mBEEF predicts that cubic CuRuZrSc (F4̄3m) has a unit cell volume of 271.4 Å³ and a number of formula units Z of 4.
SevenNet-0 (machine-learned potential) predicts that trigonal Mo₂NbCN₂ (P3m1) has a unit cell volume of 64.28 Å³ and a number of formula units Z of 1.